r²SCAN+rVV10 run on tetragonal RbAg5Se3 (P4/nbm, #125) finished: net magnetic moment = 0.00 μB per formula unit
r2SCAN run on tetragonal Tl2RuOF5 (I4mm, #107) finished: net magnetic moment = 0.00 μB per formula unit
r2SCAN run on hexagonal β-CuSCN finished: net magnetic moment = 0.00 μB per formula unit
r2SCAN run on hexagonal NbMoSi4 (P6422, #181) finished: net magnetic moment = 0.00 μB per formula unit
vdW-DF3-opt2 run on Magnéli phase V4O7 finished: net magnetic moment = 6.00 μB per formula unit
r2SCAN run on monoclinic CrGa2 (C2/c, #15) finished: net magnetic moment = 0.00 μB per formula unit
r²SCAN+rVV10 run on orthorhombic RbMgAlF6 (Imma, #74) finished: net magnetic moment = 0.00 μB per formula unit
HSE06 run on orthorhombic CoTe2 (Pnnm, #58) finished: net magnetic moment = 1.00 μB per formula unit
r²SCAN+rVV10 run on Tl2YNpSe4 (P2/m) finished: net magnetic moment = 0.00 μB per formula unit
r2SCAN run on In5S7 (C2/m) finished: net magnetic moment = 0.00 μB per formula unit
r2SCAN run on NiBe7C2 (I4/mmm) finished: net magnetic moment = 0.00 μB per formula unit
r2SCAN run on tetragonal Sm2LuSi6N11 (P4bm, #100) (remark: 4f moments left out) finished: net magnetic moment = 0.00 μB per formula unit
r²SCAN+rVV10 run on rhombohedral Ba2AgO2Cl (R-3m, #166) finished: net magnetic moment = 0.00 μB per formula unit
r2SCAN run on tetragonal Pt8ReO4(PO4)(SO4)6 (P-4, #81) finished: net magnetic moment = 0.00 μB per formula unit
r²SCAN+U run on orthorhombic NiTiMoO6 (Pbcn, #60) (remark: the magnetic order is undecided) finished: net magnetic moment = 0.00 μB per formula unit
r2SCAN run on marcasite-type RuSb2 (Pnnm) finished: net magnetic moment = 0.00 μB per formula unit